Calculated properties

compound, symmetry, functional, result
Al3Zn3Sc2, Amm2, r²SCAN, elastic tensor component C11 141 GPa; elastic tensor component C12 62.3 GPa; elastic tensor component C13 58.0 GPa; elastic tensor component C22 153 GPa; elastic tensor component C23 54.8 GPa; elastic tensor component C33 150 GPa
Al3PdCa2, P63/mmc, r²SCAN, elastic tensor component C11 137 GPa; elastic tensor component C12 34.9 GPa; elastic tensor component C13 40.1 GPa; elastic tensor component C33 156 GPa; elastic tensor component C44 52.1 GPa